Simulation summary

crystal; space group; method; result
MoNpC₂; Pnma, No. 62; DFT-r2SCAN; "convex hull distance ΔE_hull 0.0 meV per atom; E_coh per atom 6.63 eV/atom; N(E_F) 0.45 per eV per atom; bare linear specific-heat coefficient γ_b 4.28 mJ/(mol K²); ρ 11.54 g/cm3; formation energy with SOC -0.355 eV/atom"
Sn₂PdBaSi; I4mm, No. 107; DFT-r2SCAN; "convex hull distance ΔE_hull 45 meV per atom; E_coh per atom 4.05 eV/atom; N(E_F) 0.32 per eV per atom; bare linear specific-heat coefficient γ_b 3.75 mJ/(mol K²); ρ 6.89 g/cm3; formation energy with SOC -0.588 eV/atom"
Tm4Ni13C4; Cmmm; DFT-r2SCAN; "convex hull distance ΔE_hull 0.0 meV per atom; N(E_F) 0.47 per eV per atom; bare linear specific-heat coefficient γ_b 23.1 mJ/(mol K²); ρ 9.50 g/cm3"
Ag7CrF12; R-3; r²SCAN+U; "convex hull distance ΔE_hull 66 meV per atom; N(E_F) 0.29 per eV per atom; bare linear specific-heat coefficient γ_b 13.4 mJ/(mol K²); ρ 5.90 g/cm3"
GaCa₂Si; Amm2, No. 38; DFT-r2SCAN; "convex hull distance ΔE_hull 0.0 meV per atom; E_coh per atom 3.52 eV/atom; N(E_F) 0.28 per eV per atom; bare linear specific-heat coefficient γ_b 2.64 mJ/(mol K²); ρ 2.96 g/cm3"
CuRh₄Zr₃; Pmmm, No. 47; DFT-r2SCAN; "convex hull distance ΔE_hull 18 meV per atom; E_coh per atom 6.10 eV/atom; N(E_F) 0.34 per eV per atom; bare linear specific-heat coefficient γ_b 6.40 mJ/(mol K²); ρ 9.54 g/cm3"
Au₂PdSr₆; Pnnm, No. 58; DFT-r2SCAN; "convex hull distance ΔE_hull 16 meV per atom; E_coh per atom 2.94 eV/atom; N(E_F) 0.38 per eV per atom; bare linear specific-heat coefficient γ_b 8.10 mJ/(mol K²); ρ 4.61 g/cm3; formation energy with SOC -0.529 eV/atom"
NiZrHf; Fddd, No. 70; DFT-r2SCAN; "convex hull distance ΔE_hull 24 meV per atom; E_coh per atom 5.88 eV/atom; N(E_F) 1.00 per eV per atom; bare linear specific-heat coefficient γ_b 7.08 mJ/(mol K²); ρ 10.11 g/cm3; formation energy with SOC -0.315 eV/atom"
ordered ZnIn₀.₅Ga₂.₅; Immm, No. 71; DFT-r2SCAN; "convex hull distance ΔE_hull 83 meV per atom; E_coh per atom 2.36 eV/atom; N(E_F) 0.33 per eV per atom; bare linear specific-heat coefficient γ_b 3.16 mJ/(mol K²); ρ 6.66 g/cm3"
CuCa₂Si; P2₁/m, No. 11; DFT-r2SCAN; "convex hull distance ΔE_hull 54 meV per atom; E_coh per atom 3.55 eV/atom; N(E_F) 0.45 per eV per atom; bare linear specific-heat coefficient γ_b 4.24 mJ/(mol K²); ρ 2.95 g/cm3"
Pd₂Ni₂TiZrHfAs₄; Pm, No. 6; DFT-r2SCAN; "convex hull distance ΔE_hull 29 meV per atom; E_coh per atom 4.97 eV/atom; N(E_F) 0.15 per eV per atom; bare linear specific-heat coefficient γ_b 3.8 mJ/(mol K²); ρ 8.65 g/cm3; formation energy with SOC -0.812 eV/atom"
CaYPt4Sn2; P-6m2; DFT-r2SCAN; "convex hull distance ΔE_hull 45 meV per atom; E_coh per atom 5.38 eV/atom; N(E_F) 0.49 per eV per atom; bare linear specific-heat coefficient γ_b 9.28 mJ/(mol K²); ρ 11.73 g/cm3; formation energy with SOC -0.914 eV/atom"
Zn₈Cu₄Mg; I4/m, No. 87; DFT-r2SCAN; "convex hull distance ΔE_hull 67 meV per atom; E_coh per atom 2.31 eV/atom; N(E_F) 0.23 per eV per atom; bare linear specific-heat coefficient γ_b 7.0 mJ/(mol K²); ρ 7.62 g/cm3"
Y₃N₂S; P6₃/mmc, No. 194; DFT-r2SCAN; "convex hull distance ΔE_hull 8 meV per atom; E_coh per atom 6.20 eV/atom; N(E_F) 0.19 per eV per atom; bare linear specific-heat coefficient γ_b 2.64 mJ/(mol K²); ρ 5.40 g/cm3"
Np₃CeRb₃S₈; R3̄m, No. 166; r²SCAN+rVV10; "convex hull distance ΔE_hull 14 meV per atom; E_coh per atom 5.04 eV/atom; N(E_F) 0.55 per eV per atom; bare linear specific-heat coefficient γ_b 19.7 mJ/(mol K²); ρ 5.03 g/cm3; formation energy with SOC -1.935 eV/atom"
Sn₂Au₃Sb; C2/c, No. 15; DFT-r2SCAN; "convex hull distance ΔE_hull 50 meV per atom; E_coh per atom 3.27 eV/atom; N(E_F) 0.39 per eV per atom; bare linear specific-heat coefficient γ_b 5.46 mJ/(mol K²); ρ 10.4 g/cm3; formation energy with SOC -0.060 eV/atom"